DFT results

Q: What does DFT (r2SCAN) give for Sc5Ru4Hg (#123)?
A: The ⟨V_Bader⟩(Sc) is 10.4 Å^3, the ⟨V_Bader⟩(Ru) is 23.4 Å^3 and the ⟨V_Bader⟩(Hg) is 27.6 Å^3.

Task: estimate the HSE06 with spin-orbit coupling result for Tl2CdSnTe4 (#121).
Answer: theoretical band gap Eg 0.70 eV

Q: What does DFT (r2SCAN) give for Pt4AgAu4 (#139)?
A: The interband ε2 at 0.5 eV is 69, the interband ε2 at 0.75 eV is 41, the interband ε2 at 1 eV is 38, the interband ε2 at 1.25 eV is 30, the interband ε2 at 1.5 eV is 25 and the interband ε2 at 2 eV is 18.

Task: estimate the r²SCAN+rVV10 result for amorphous Ti57Nb43 oxide (remark: a learned potential made the glass).
Answer: amorphous limit of thermal conductivity (Cahill–Pohl) at 300 K 0.99 W/m·K, Cahill–Pohl κ_min in the high-temperature limit 1.1 W/m·K, longitudinal acoustic (LA) sound velocity vLA 5.40 km s⁻¹ and shear sound velocity 2.84 km s⁻¹

Task: estimate the DFT-PBEsol result for Na2MgSnSe4 (#82).
Answer: harmonic average of the effective mass of holes over crystal directions 0.549 m0, elastic stiffness c11 51.48 GPa, elastic stiffness c12 22.09 GPa, elastic stiffness c13 21.70 GPa and elastic stiffness c33 16.43 GPa

Task: estimate the DFT (r2SCAN) result for Y2MgRu3 (#194).
Answer: interband ε2 at 0.5 eV 55, interband ε2 at 0.75 eV 51, interband ε2 at 1 eV 42, interband ε2 at 1.25 eV 36, interband ε2 at 1.5 eV 31 and interband ε2 at 2 eV 22

Q: What does DFT-PBEsol give for the MnFe4(010) surface (#69) (film thickness 7.8 Å) (remark: doubtful)?
A: The net magnetization is 1.77 μB/atom.

Task: estimate the DFT (r2SCAN) result for YCo2Sn2 (#11).
Answer: N(EF) 0.62 per eV per atom

Q: What does hybrid DFT (HSE06) give for Tl3SbS3 (#160)?
A: The cell volume per atom is 30.1 Å^3/atom.

Task: estimate the PET-MAD-S 1.6 (machine-learned potential) result for In2Ga3P2As3 (#44) ((001) in-plane biaxial strain of -1%).
Answer: cell volume per atom 23.7 Å^3/atom

Task: estimate the DFT (r2SCAN) result for Ba2BiTaO6 (#148).
Answer: principal EFG component Vzz at the Ba site 4.65 ×10²¹ V/m², (Vxx − Vyy)/Vzz at the Ba site 0.00, magnitude of the Ba quadrupole coupling constant 26.5 MHz, highest Ba NQR frequency 13.3 MHz, principal EFG component Vzz at the Bi site 0.56 ×10²¹ V/m² and (Vxx − Vyy)/Vzz at the Bi site 0.00

Task: estimate the r²SCAN+U result for LiCuMnCl6 (P42nm).
Answer: cell volume per atom 21.9 Å^3/atom

Task: estimate the DFT (r2SCAN) result for SrMgAg4Al2 (#166).
Answer: ρλ product along the least favorable axis 19.6 ×10⁻¹⁶ Ω m²

Task: estimate the PBE0 result for Ca2Ti3O8 (#166).
Answer: theoretical smallest valence-to-conduction band separation at the same k-point 5.11 eV, mass per unit volume 3.65 g/cm^3 and energy above the lowest-energy combination of other phases 45 meV/atom

Task: estimate the MS0 result for Hf2TaC3 (#164).
Answer: D(E) averaged from about 0.2 eV below to about 0.2 eV above EF 0.216 states/eV per atom

Q: What does r²SCAN+rVV10 give for melt-quenched amorphous Ta0.51Hf0.49Ox (remark: a learned potential made the glass)?
A: The dens. is 8.54 g/cm^3.

Task: estimate the DFT (r2SCAN) result for Co2BeSi (#225) (partner: Cu(001)).
Answer: r2SCAN work of adhesion to Cu(001) 3.10 J m⁻², Wad/W_coh with Cu(001) (r2SCAN) 0.89 and γ_int with Cu(001) (r2SCAN) 1.11 J m⁻²

Task: estimate the DFT (r2SCAN) result for TlMnScS3 (#63).
Answer: formation energy from the elements -1.39 eV atom⁻¹

Task: estimate the HISS result for CaNi2Pd2Al6 (#38) (constrained to the CaNi2Pd2Ga6 lattice).
Answer: D(E) averaged from about 0.4 eV below to about 0.4 eV above EF 0.298 states/eV per atom

Q: What does DFT (r2SCAN) give for PbFCl-type YSF (at 600 kelvin)?
A: The frequency at 50% cumulative lattice thermal conductivity for 100 nm grains is 105 cm⁻¹ and the frequency at 90% cumulative lattice thermal conductivity for 100 nm grains is 255 cm⁻¹.

Task: estimate the DFT (r2SCAN) result for NaNi2Se2 (P-3m1).
Answer: cell volume per atom 18.2 Å^3/atom

Q: What does r²SCAN+rVV10 give for h-BN (at 300 kelvin)?
A: The median speed of heat-carrying phonons along the highest-κ direction is 9.7 km s⁻¹ and the τ_median of heat carriers along the axis of largest κ is 6.5 ps.

Task: estimate the r²SCAN+rVV10 result for the ScInTe3(010) surface (#36) (terminated by Te over Te and In).
Answer: out-of-plane displacement of outer tellurium atoms (positive away from the slab centre) -0.02 Å

Q: What does r²SCAN+rVV10 give for CsPO2S (#2) (at 300 kelvin)?
A: The cubic-to-harmonic force ratio in percent at classical thermal displacements is 15.

Task: estimate the r²SCAN+U result for Ba2CoTeO6 (#225).
Answer: bulk modulus divided by modulus of rigidity 1.98, longitudinal wave speed cL 5.70 km s⁻¹, transverse wave speed cT 3.13 km s⁻¹, Debye-averaged speed of sound 3.49 km s⁻¹, Debye temperature 436 K and theoretical minimum κL 1.2 W/m·K

Task: estimate the DFT (r2SCAN) result for Y4IrGe3 (#25).
Answer: interband ε2 at 0.5 eV 62, interband ε2 at 0.75 eV 46, interband ε2 at 1 eV 28, interband ε2 at 1.25 eV 23, interband ε2 at 1.5 eV 20 and interband ε2 at 2 eV 15

Measurements on BaCrO4 (Pnma) find a formation enthalpy of -1428 kJ/mol (298 K).
Q: What does DFT (r2SCAN) give for BaCrO4 (#62)?
A: The formation energy from the elements is -2.58 eV atom⁻¹.

Q: What does hybrid DFT (HSE06) give for BaMo3O10 (#14)?
A: The formation energy from the elements is -2.16 eV atom⁻¹.

Q: What does r²SCAN+rVV10 give for Pr3Sb2Te (Immm)?
A: The mass per unit volume is 6.67 g/cm^3, the energy above the lowest-energy combination of other phases is -6 meV/atom and the density of states at the Fermi energy is 0.30 per eV per atom.

Task: estimate the HSE06+SOC result for electrons in Ba2OTe (#129).
Answer: Seebeck coefficient at 300 K and a carrier concentration of 1e+18 cm⁻³ -385 μV K⁻¹, Seebeck coefficient at 300 K and a carrier concentration of 1e+19 cm⁻³ -196 μV K⁻¹ and Seebeck coefficient at 300 K and a carrier concentration of 1e+20 cm⁻³ -60 μV K⁻¹

Q: What does r²SCAN+D3(BJ) give for Ca2GaSbO6 (#87)?
A: The ⟨ε∞⟩ is 3.872, the orientationally averaged refractive index in the long-wavelength limit is 1.968 and the optical birefringence (extraordinary minus ordinary) is 0.021.

Q: What does r²SCAN+rVV10 give for VRe2O9 (#36)?
A: The incompressibility is 37 GPa.